Calculations on Cu2ZnSiSe2Te2 (C2, No. 5) with DFT-PBEsol yield a volume of the conventional unit cell of 371.9 Å³, a number of atoms in the cell of 16 and a volume per atom of 23.24 Å³.

With EAM (force field), we obtain for WTa2Co (R-3m, No. 166) a volume of the conventional unit cell (hexagonal axes) of 188.1 Å³, a number of formula units Z of 3 and a volume per atom of 15.67 Å³.

Calculations on CdZnSSe (P3m1, No. 156) with DFT (r2SCAN) yield a volume of the conventional unit cell (8 atoms) of 191.1 Å³ and a volume per atom of 23.89 Å³.

With DFT (r2SCAN), we obtain for Mg2Mn (P4/nmm, No. 129) a volume of the conventional unit cell of 117.9 Å³ and a number of atoms in the cell of 6.